Computed values

When orthorhombic Sr(NO3)2 (strontium nitrate) (Fdd2) is calculated with r²SCAN shifted to the HSE06 gap, the static index of refraction (electronic only) is 1.62, the ion-clamped dielectric constant is 2.64, the 589 nm refractive index is 1.65, the birefringence Δn at long wavelengths is 0.193, the refractive-index anisotropy at 589 nm is 0.206 and the Abbe number is 40. When Sr(NO3)2 (Pa-3) is measured, the electronic permittivity is 2.46. When Sr(NO3)2 (cubic, Pa-3) is measured, the refractive index is 1.5665 (at 589 nm).
When monoclinic Na4PbSi2Te6 (C2) is calculated with r²SCAN shifted to the HSE06 gap + SOC, the static index of refraction (electronic only) is 2.76, the ion-clamped dielectric constant is 7.61, the 589 nm refractive index is 3.34, the birefringence Δn at long wavelengths is 0.238, the refractive-index anisotropy at 589 nm is 0.403 and the photon energy hν at the 1 per micron onset of direct absorption is 2.16 eV.
We ran r²SCAN+rVV10 shifted to the HSE06 gap on monoclinic C9H6CoN6O2 (C2/m) and found that its static index of refraction (electronic only) is 1.83, its ion-clamped dielectric constant is 3.36, its 589 nm refractive index is 1.89, its birefringence Δn at long wavelengths is 0.200, its refractive-index anisotropy at 589 nm is 0.231 and its Abbe number is 19.
We ran r²SCAN+rVV10 shifted to the HSE06 gap on triclinic C2H18MgN2O12S2 (P-1) and found that its static index of refraction (electronic only) is 1.54, its ion-clamped dielectric constant is 2.36, its 589 nm refractive index is 1.55, its birefringence Δn at long wavelengths is 0.026, its refractive-index anisotropy at 589 nm is 0.027 and its Abbe number is 87.
When monoclinic LuBiO3 (C2/c) is calculated with r²SCAN shifted to the HSE06 gap, the static index of refraction (electronic only) is 2.14, the ion-clamped dielectric constant is 4.59, the 589 nm refractive index is 2.20, the birefringence Δn at long wavelengths is 0.051, the refractive-index anisotropy at 589 nm is 0.061 and the Abbe number is 26.
We ran r²SCAN+rVV10 shifted to the HSE06 gap on rhombohedral Fr4BeBi2 (R-3m) and found that its static index of refraction (electronic only) is 2.49, its ion-clamped dielectric constant is 6.21, its 589 nm refractive index is 3.24, its birefringence Δn at long wavelengths is 0.252, its refractive-index anisotropy at 589 nm is 0.888 and its photon energy hν at the 1 per micron onset of direct absorption is 1.65 eV.
We ran r²SCAN shifted to the HSE06 gap on TaO(PO4) (Pnma) and found that its static index of refraction (electronic only) is 1.79, its ion-clamped dielectric constant is 3.20, its 589 nm refractive index is 1.83, its birefringence Δn at long wavelengths is 0.051, its refractive-index anisotropy at 589 nm is 0.059 and its Abbe number is 29.
We ran r²SCAN shifted to the HSE06 gap on CsLiCdO2 (C2/m) and found that its static index of refraction (electronic only) is 1.91, its ion-clamped dielectric constant is 3.65, its 589 nm refractive index is 1.98, its birefringence Δn at long wavelengths is 0.077, its refractive-index anisotropy at 589 nm is 0.102 and its Abbe number is 14.
We ran r²SCAN+U shifted to the HSE06 gap on tetragonal MnTa2O6 (manganese tantalate) (P42/mnm) and found that its static index of refraction (electronic only) is 2.20, its ion-clamped dielectric constant is 4.85, its 589 nm refractive index is 2.29, its birefringence Δn at long wavelengths is 0.031, its refractive-index anisotropy at 589 nm is 0.014 and its Abbe number is 18. Experiment gives MnTa2O6 (manganotantalite, Pbcn) a size of the birefringence of 0.15 (single crystal, at 589 nm).
When orthorhombic Na2PbNpF8 (Pmmm) is calculated with r²SCAN shifted to the HSE06 gap, the static index of refraction (electronic only) is 1.58, the ion-clamped dielectric constant is 2.51, the 589 nm refractive index is 1.60, the birefringence Δn at long wavelengths is 0.030, the refractive-index anisotropy at 589 nm is 0.036 and the Abbe number is 44.
When CrOBr (Pmmn) is calculated with r²SCAN+U+rVV10 shifted to the HSE06 gap, the static index of refraction (electronic only) is 2.16, the ion-clamped dielectric constant is 4.64, the 589 nm refractive index is 2.25, the birefringence Δn at long wavelengths is 0.198, the refractive-index anisotropy at 589 nm is 0.203 and the Abbe number is 15.
We ran r²SCAN shifted to the HSE06 gap on tetragonal NaAgSe (P4/nmm) and found that its static index of refraction (electronic only) is 2.59, its ion-clamped dielectric constant is 6.73, its 589 nm refractive index is 2.71, its birefringence Δn at long wavelengths is 0.005, its refractive-index anisotropy at 589 nm is 0.370 and its photon energy hν at the 1 per micron onset of direct absorption is 0.97 eV.